compound	symmetry	functional	result
NbCoNi₄	F-43m	r2SCAN	energy above hull 46 meV/atom; cohesive energy 5.11 eV/atom; states at Fermi level 0.42 per eV per atom; unenhanced Sommerfeld coefficient 5.88 mJ/(mol K²); density 9.10 g/cm³
Eu₂PtSi₃	P6/mmm	r2SCAN	energy above hull 0.0 meV/atom; cohesive energy 4.93 eV/atom; states at Fermi level 0.81 per eV per atom; unenhanced Sommerfeld coefficient 11.40 mJ/(mol K²); density 7.57 g/cm³; formation energy with spin-orbit coupling -0.927 eV/atom
NdCu2Si2	I4/mmm	r2SCAN	energy above hull 0.0 meV/atom; states at Fermi level 0.24 per eV per atom; unenhanced Sommerfeld coefficient 2.80 mJ/(mol K²); density 6.65 g/cm³
EuPd₂Si₂	I4/mmm	r2SCAN	energy above hull 0.0 meV/atom; cohesive energy 4.79 eV/atom; states at Fermi level 0.76 per eV per atom; unenhanced Sommerfeld coefficient 9.00 mJ/(mol K²); density 7.86 g/cm³